r²SCAN+DMFT at 600 K with a fixed double counting gives InV4Te8 (C2/m, no. 12) (double counting: fixed, bands: r2scan, kelvin: 600) a smaller of the magnetic-ion shares of the valence and conduction band edge states in DMFT, taken as 0 when no gap exists or a wide band sets it of 0.00 %.
r²SCAN+rVV10 gives a-Ge–Sb–Te (14 at.% Ge, 11 at.% Sb and 75 at.% Te) (remark: a learned potential made the glass) a ρ of 5.652 g/cm³, an elastic modulus of 21.138 GPa, an average coordination number of 2.588, an average bond length d_avg of 2.792 Å and a formation energy per atom of 0.059 eV per atom.
RPBE gives a PtO2(111) slab (Pa-3, no. 205) a RPBE adsorption energy of OH of 0.86 eV, a RPBE adsorption energy of OOH of 3.81 eV and a RPBE adsorption energy difference (OH minus OOH) of -2.951 eV.
r²SCAN+rVV10 predicts that monolayer SnO on TiS2 has an unrelaxed work of separation W_sep of 0.247 J/m2, an interfacial separation d_int of 3.41 Å, a WF of the contact of 5.97 eV and a sheet-induced vacuum level shift of -0.572 eV.
r²SCAN+U gives BiCrSnO6 (P4_2nm, no. 102) (at 300 K) a third-order force as a percentage of the second-order force for classical thermal displacements of 14, a four-phonon share of heat-carrying phonon scattering in per cent of 4 and a wave-like tunneling share of κL in percent of 2.
r²SCAN gives Sr3Pt2O6 (C2/c, no. 15) an average volume per atom of 14 Å³/atom.
r²SCAN predicts that Er2TiTa2Si4 (Pnma) has a mass density of 9.02 g/cm³, an energy relative to competing phases of 19 meV per atom and a total density of states (TDOS) at EF of 0.51 per eV per atom.
r²SCAN predicts that Ba7Sn(BO3)6 (R-3, no. 148) has a pressure coefficient of the band gap dE_g/dP of 66.7 meV/GPa, a calculated ∂Eg/∂(ln V) of -4.40 eV, a calculated slope of the minimum direct gap vs. ln(V/V0) of -4.75 eV and a hydrostatic bulk modulus of 66.0 GPa.
GGA-PBEsol predicts that YMn2Si2 (I4/mmm, no. 139) has a Drude plasma frequency for carriers of each spin separately of 2.1 eV, a DOS at EF per spin channel of 0.24 per eV per atom, an electron–phonon coupling constant λ for each spin channel of 0.24 and a transport EPC parameter in each spin channel of 0.25.
r²SCAN predicts that LaFeGa6 (P4/mmm) has an occupation n_4s per Ga atom of 1.0, a gallium 4s band centre (filled states only, Fermi level at zero) of -6.90 eV, an occupation n_4p per Ga atom of 2.1 and a gallium 4p band centre (filled states only, Fermi level at zero) of -3.66 eV.
r²SCAN gives a PbNd3Sb4Se4S8(100) slab (P1, no. 1) an adsorption energy of intact H2O (r²SCAN) of -0.85 eV.
r²SCAN+rVV10 predicts that Bi2HgO4 (C2/m, no. 12) has an average volume per atom of 16 Å³/atom.
r²SCAN+D3(BJ) gives TlSiS3 (P-31m, no. 162) an average volume per atom of 23 Å³/atom.
r²SCAN gives A15 Nb3Au a G of 70 GPa and a Young's modulus E of 187 GPa.
r²SCAN+DMFT at 600 K with a fixed double counting, paramagnetic predicts that Sc3Co3RuPd2In3 (Imm2) (double counting: fixed, bands: r2scan, kelvin: 600) has a paramagnetic DMFT band gap of 0.0 eV, a DMFT long-time local moment along one axis in the paramagnetic state, maximum over sites of 0.51 Bohr magnetons and a highest DMFT-calculated instantaneous local moment along the quantization axis of 1.47 Bohr magnetons.
r²SCAN predicts that CaMgSi (P4/nmm, no. 129) has an E_f of -0.5 eV per atom.
r²SCAN gives Li3Tb2YSe6 (C2/m, no. 12) (remark: 4f levels left out) an energy above hull (E_hull) of 0.0 meV per atom and a mass density of 5.35 g/cm³.
r²SCAN predicts that ordered Zr0.5Ti0.5O2 (Cmmm, no. 65) has a splitting of the top two valence bands of 0.45 eV.
HSE06+SOC gives holes in TiSnO4 (Cm) a Seebeck coefficient S at T = 300 K and doping concentration 1e+18 cm⁻³ of 555 μV K⁻¹, a Seebeck coefficient S at T = 300 K and doping concentration 1e+19 cm⁻³ of 358 μV K⁻¹, a Seebeck coefficient S at T = 300 K and doping concentration 1e+20 cm⁻³ of 172 μV K⁻¹ and a Seebeck coefficient S at T = 300 K and doping concentration 1e+21 cm⁻³ of 51 μV K⁻¹.
r²SCAN predicts that Ca2GeB2O7 (P-42_1m, no. 113) has a n (E ⊥ c) of 1.776 and a refractive index for light polarized along the c axis of 1.745.
r²SCAN predicts that a Th3Tl5(110) slab (Cmcm, no. 63) (a half-occupied layer of Tl termination above Th) has a mean tensile surface stress (τ11 + τ22)/2 of 0.6 N/m.
r²SCAN gives Hf2RuNi (P4/mmm) an E_f of -0.6 eV per atom.
r²SCAN+rVV10 predicts that TiSe2 (0001) [P-3m1] on a NdAlO3 (0001) [R-3c] substrate has a shortest interfacial contact distance of 2.89 Å and a dipole-induced potential shift at the interface of 0.01 eV.
r²SCAN gives Li5PtO4 (P-1) a magnetic moment per atom of 0.0 μB per atom.